DFT results

triclinic Ga2Al2CaO7 (P-1, no. 2) by MACE-MPA-0+D3(BJ) (machine-learned potential) -> unit cell volume 315.4 Å³, number of atoms in the cell 24
Sc2Fe3Si (P63/mmc) by DFT-r2SCAN -> volume of the unit cell 173.9 Å³, number of formula units Z 2
orthorhombic NiTiGe (Pnma, no. 62) by MACE-MPA-0 (machine-learned potential) -> cell volume (12 atoms) 169.4 Å³
cubic ScBa2SbO6 (Fm-3m, no. 225) by vdW-DF3-opt1 -> unit cell volume (Z = 4) 554.1 Å³
bcc Mo by PET-OMAD-S (machine-learned potential) -> volume of the unit cell (2 atoms) 30.66 Å³
Hf3AuN (Pm-3m) by PET-OMat-S (machine-learned potential) -> unit cell volume (Z = 1) 85.25 Å³, volume per atom 17.05 Å³
tetragonal Zn2CuPt (I4/mmm, no. 139) by DFT-r2SCAN -> unit cell volume 107.1 Å³, number of atoms in the cell 8
HfMo2 (Fd-3m) by MACE-MPA-0 (a learned potential that was trained on PBE), at its own relaxed structure and not DFT's -> cell volume (24 atoms) 430.1 Å³
triclinic Y2O6 (P-1, no. 2) by DFT-r2SCAN -> cell volume (Z = 1) 90.24 Å³, volume per atom 11.28 Å³
tetragonal LiNa3Te2 (P-4m2, no. 115) by DFT-r2SCAN -> volume of the unit cell 179.4 Å³, number of formula units Z 1
rhombohedral Ca4N2BrI (R-3m, no. 166) by r²SCANh -> unit-cell volume (hexagonal axes) 516.2 Å³, number of atoms in the cell 24, volume per atom 21.51 Å³
Ag2ZnSnS4 (I-4) by vdW-DF-cx -> volume of the conventional unit cell 364.7 Å³, number of atoms in the cell 16
rhombohedral ZrSrO3 (R3m, no. 160) by PET-OMAD-S (machine-learned potential) -> unit cell volume (hexagonal axes, 15 atoms) 212.0 Å³, volume per atom 14.13 Å³
hexagonal CuPt (P-6m2, no. 187) by PET-MAD-S 1.6 (machine-learned potential) -> unit cell volume 27.38 Å³, number of atoms in the cell 2
trigonal Y2CaSbPo2 (P-3m1, no. 164) by r²SCAN+rVV10 -> unit cell volume (6 atoms) 189.4 Å³
PdPtSi2 (Pmc21) by PET-OMat-S (machine-learned potential) -> unit cell volume (8 atoms) 121.7 Å³
wurtzite-derived MgGeN2 by PET-OMat-S (machine-learned potential) -> cell volume V 193.4 Å³, number of atoms in the cell 16
fluorite-type LaH2 (Fm-3m) by rev-vdW-DF2 -> unit cell volume 179.6 Å³, number of atoms in the cell 12, volume per atom 14.96 Å³
Sb2As2Se3Te3 (Pm) by PET-OMAD-S+D3(BJ) (machine-learned potential) -> unit cell volume 511.8 Å³, number of atoms in the cell 20
BaCaNCl (R3m) by DFT-PBE -> conventional cell volume (hexagonal axes) 280.6 Å³, number of atoms in the cell 12
orthorhombic Zn3HgTe4 (Pmn2_1, no. 31) by DFT-r2SCAN -> cell volume 482.1 Å³, number of formula units Z 2
ZnCdCu2F8 (Cccm) by DFT-PBE -> unit-cell volume 575.9 Å³, number of formula units Z 4, volume per atom 12.00 Å³
monoclinic Hf2GeSiO8 (C2, no. 5) by DFT-PBEsol -> unit cell volume (24 atoms) 570.7 Å³, volume per atom 23.78 Å³
tetragonal RuYSi (P4/nmm, no. 129) by PET-OMat-S (machine-learned potential) -> cell volume (Z = 2) 116.1 Å³
cubic AlCu4Zr (F-43m, no. 216) by DFT-r2SCAN -> unit-cell volume 330.4 Å³, number of formula units Z 4
HgSnAs2 (I-42d) by DFT-r2SCAN -> volume of the unit cell 456.4 Å³, number of formula units Z 4
chalcopyrite MgSiAs2 (I-42d) by PET-MAD-S 1.6 (machine-learned potential) -> volume of the unit cell 375.4 Å³, number of atoms in the cell 16
orthorhombic Lu2Ba2O5 (Pbam, no. 55) by DFT-HSE06 -> unit cell volume 310.3 Å³, number of formula units Z 2, volume per atom 17.24 Å³
monoclinic Al5IrTa2 (C2/m, no. 12) by PET-OMat-S (machine-learned potential) -> volume of the unit cell (Z = 2) 257.4 Å³
cubic perovskite ZnKF3 (Pm-3m, no. 221) by PBEsol+D3(BJ) -> unit cell volume 65.11 Å³, number of atoms in the cell 5
tetragonal ZrSiSe (P4/nmm, no. 129) by DFT-r2SCAN -> unit cell volume 112.7 Å³, number of atoms in the cell 6, volume per atom 18.79 Å³
orthorhombic Sc2Sr2Se5 (Ima2, no. 46) by DFT-PBEsol -> cell volume 1017 Å³, number of atoms in the cell 36